First-principles data

* PtSeS (space group P3m1): r2SCAN+rVV10 energy above hull 11 meV/atom, cohesive energy 4.40 eV/atom, density 8.55 g/cm³, formation energy with spin-orbit coupling -0.430 eV/atom
* YAlGeO5 (space group Pbam), (201) surface, ending in O over O: r2SCAN computed gap at face 4.64 eV